{"formula": "V3Cr5", "sg": "P4/mmm, #123", "xc": "r2SCAN meta-GGA", "d ln μ/d ln V of the magnetic moment μ": 3.49, "bulk modulus (K) [GPa]": 116}
{"formula": "La6RhZn2", "sg": "P-62m, #189", "xc": "r2SCAN meta-GGA", "d ln μ/d ln V of the magnetic moment μ": 10.2, "bulk modulus (K) [GPa]": 34.0}
{"formula": "Mn2FeTi3(PO4)6", "sg": "R3, #146", "xc": "r²SCAN+U", "d ln μ/d ln V of the magnetic moment μ": 0.02, "bulk modulus (K) [GPa]": 127}
{"formula": "awaruite (FeNi3)", "xc": "r2SCAN meta-GGA", "d ln μ/d ln V of the magnetic moment μ": 0.51, "bulk modulus (K) [GPa]": 210}
{"formula": "FeNi2", "sg": "Immm", "xc": "r2SCAN meta-GGA", "d ln μ/d ln V of the magnetic moment μ": 0.55, "bulk modulus (K) [GPa]": 202}
{"formula": "HfTiGe", "sg": "I4/mmm, #139", "xc": "r2SCAN meta-GGA", "d ln μ/d ln V of the magnetic moment μ": 2.49, "bulk modulus (K) [GPa]": 135}
{"formula": "Zr6PtIn2", "sg": "P-62m, #189", "xc": "r2SCAN meta-GGA", "d ln μ/d ln V of the magnetic moment μ": 8.28, "bulk modulus (K) [GPa]": 106}
{"formula": "La2FeAuC", "sg": "P4/mmm, #123", "xc": "r2SCAN meta-GGA", "d ln μ/d ln V of the magnetic moment μ": 0.97, "bulk modulus (K) [GPa]": 86.1}
{"formula": "WCoRu2", "sg": "P4/mmm, #123", "xc": "r2SCAN meta-GGA", "d ln μ/d ln V of the magnetic moment μ": 12.5, "bulk modulus (K) [GPa]": 263}
{"formula": "Ba3MgFe2O9", "sg": "P-3m1", "xc": "r²SCAN+U", "d ln μ/d ln V of the magnetic moment μ": 1.08, "bulk modulus (K) [GPa]": 119}
{"formula": "Gd2Si2O7", "sg": "C2/m", "xc": "r2SCAN meta-GGA", "d ln μ/d ln V of the magnetic moment μ": 0.01, "bulk modulus (K) [GPa]": 137}
{"formula": "MnFe2", "sg": "Cmcm, #63", "xc": "r2SCAN meta-GGA", "d ln μ/d ln V of the magnetic moment μ": 0.48, "bulk modulus (K) [GPa]": 129}
{"formula": "CoRuAl2", "sg": "Fm-3m, #225", "xc": "r2SCAN meta-GGA", "d ln μ/d ln V of the magnetic moment μ": 10.4, "bulk modulus (K) [GPa]": 184}
{"formula": "Ca2Mn2N3", "sg": "C2/m", "xc": "r2SCAN meta-GGA", "d ln μ/d ln V of the magnetic moment μ": 0.81, "bulk modulus (K) [GPa]": 108}
{"formula": "HfNb3Cr8", "sg": "P3m1, #156", "xc": "r2SCAN meta-GGA", "d ln μ/d ln V of the magnetic moment μ": 11.6, "bulk modulus (K) [GPa]": 220}
{"formula": "La6MgSn", "sg": "P4/mmm", "xc": "r2SCAN meta-GGA", "d ln μ/d ln V of the magnetic moment μ": 9.73, "bulk modulus (K) [GPa]": 34.5}
{"formula": "Sr3ScTi2O9", "sg": "P-3m1, #164", "xc": "r2SCAN meta-GGA", "d ln μ/d ln V of the magnetic moment μ": 0.57, "bulk modulus (K) [GPa]": 163}
{"formula": "La2Ni16Cu", "sg": "R3m", "xc": "r2SCAN meta-GGA", "d ln μ/d ln V of the magnetic moment μ": 1.24, "bulk modulus (K) [GPa]": 155}
{"formula": "Sr3Fe2TeO9", "sg": "P-3c1, #165", "xc": "r²SCAN+U", "d ln μ/d ln V of the magnetic moment μ": 0.02, "bulk modulus (K) [GPa]": 149}
{"formula": "Heusler Co2TiGa", "xc": "r2SCAN meta-GGA", "d ln μ/d ln V of the magnetic moment μ": 1.90, "bulk modulus (K) [GPa]": 175}
{"formula": "MoCo2Ru", "sg": "P4/mmm, #123", "xc": "r2SCAN meta-GGA", "d ln μ/d ln V of the magnetic moment μ": 3.80, "bulk modulus (K) [GPa]": 218}
{"formula": "VCoIr2", "sg": "P4/mmm, #123", "xc": "r2SCAN meta-GGA", "d ln μ/d ln V of the magnetic moment μ": 4.28, "bulk modulus (K) [GPa]": 277}
{"formula": "VFeCoRh", "sg": "I-4m2", "xc": "r2SCAN meta-GGA", "d ln μ/d ln V of the magnetic moment μ": 1.28, "bulk modulus (K) [GPa]": 185}
{"formula": "Co3Pt5", "sg": "Cmmm", "xc": "r2SCAN meta-GGA", "d ln μ/d ln V of the magnetic moment μ": 0.20, "bulk modulus (K) [GPa]": 223}